interface between ScAs and CdSe(10-10) by r2SCAN with HSE06 band edges (remark: this method failed a lab check: a barrier's change between two contacts on one III–V crystal; this method failed a lab check: a barrier's change between two nitrides or other such compounds on Si or Ge) => Φ_Bn 0.0141 eV, Φ_Bp 1.40 eV